First-principles data

Ba2Pd4Sn3Ge (P-4m2); r2SCAN meta-GGA; number of electrons in occupied 5p states per Ba atom 6.0; occupied Ba 5p band centre relative to E_F -13.38 eV; number of electrons in occupied 4d states per Pd atom 9.4; occupied Pd 4d band centre relative to E_F -3.13 eV; number of electrons in occupied 5s states per Sn atom 1.5; occupied Sn 5s band centre relative to E_F -7.34 eV
Cs2BaTiS5 (P21), (001) surface; r2SCAN+rVV10; surface ionization energy 2.87 eV